{"formula": "amorphous Sb–Se (60 at.% Sb and 40 at.% Se)", "xc": "r2SCAN+rVV10", "remark": "a learned potential made the glass; its conductivities tend to be high", "Cahill-Pohl minimum thermal conductivity at 300 K [W/(m K)]": 0.29, "Cahill-Pohl minimum thermal conductivity at high temperature [W/(m K)]": 0.29, "longitudinal speed of sound [km/s]": 2.47, "transverse speed of sound [km/s]": 1.34}
{"formula": "amorphous Ti83Pb17 oxide", "xc": "r2SCAN+rVV10", "remark": "a learned potential made the glass", "Cahill-Pohl minimum thermal conductivity at 300 K [W/(m K)]": 0.97, "Cahill-Pohl minimum thermal conductivity at high temperature [W/(m K)]": 1.1, "longitudinal speed of sound [km/s]": 5.17, "transverse speed of sound [km/s]": 2.71}
{"formula": "amorphous Ta40Al31Hf29 oxide", "xc": "r2SCAN+rVV10", "remark": "a learned potential made the glass", "Cahill-Pohl minimum thermal conductivity at 300 K [W/(m K)]": 0.93, "Cahill-Pohl minimum thermal conductivity at high temperature [W/(m K)]": 1.0, "longitudinal speed of sound [km/s]": 4.83, "transverse speed of sound [km/s]": 2.62}
{"formula": "amorphous Si79Al21 oxide", "xc": "r2SCAN+rVV10", "remark": "a learned potential made the glass", "Cahill-Pohl minimum thermal conductivity at 300 K [W/(m K)]": 1.1, "Cahill-Pohl minimum thermal conductivity at high temperature [W/(m K)]": 1.2, "longitudinal speed of sound [km/s]": 5.96, "transverse speed of sound [km/s]": 3.52}
{"formula": "amorphous Zr95La5 oxynitride with 20% N", "xc": "r2SCAN+rVV10", "remark": "a learned potential made the glass", "Cahill-Pohl minimum thermal conductivity at 300 K [W/(m K)]": 1.0, "Cahill-Pohl minimum thermal conductivity at high temperature [W/(m K)]": 1.2, "longitudinal speed of sound [km/s]": 5.89, "transverse speed of sound [km/s]": 3.06}
{"formula": "amorphous C-H-Si (28 at.% H and 21 at.% Si, balance C, density 2.037 g/cm³)", "xc": "r2SCAN+rVV10", "remark": "a learned potential made the glass; the alloy has partly unmixed", "Cahill-Pohl minimum thermal conductivity at 300 K [W/(m K)]": 1.6, "Cahill-Pohl minimum thermal conductivity at high temperature [W/(m K)]": 2.2, "longitudinal speed of sound [km/s]": 8.35, "transverse speed of sound [km/s]": 4.95}
{"formula": "amorphous Ti0.73Al0.27O1.865", "xc": "r2SCAN+rVV10", "remark": "a learned potential made the glass", "Cahill-Pohl minimum thermal conductivity at 300 K [W/(m K)]": 1.3, "Cahill-Pohl minimum thermal conductivity at high temperature [W/(m K)]": 1.6, "longitudinal speed of sound [km/s]": 6.76, "transverse speed of sound [km/s]": 3.65}